| compound | space group | functional | quasiparticle band narrowing at the Fermi energy (G₀W₀ on top of r²SCAN) [%] | occupied bandwidth from G₀W₀ on top of r²SCAN [eV] | Z(EF) from r2SCAN-based G0W0 |
|---|---|---|---|---|---|
| potassium lead oxide KPbO3 | #221 | G0W0 from r2SCAN | 15 | 9.99 | 0.46 |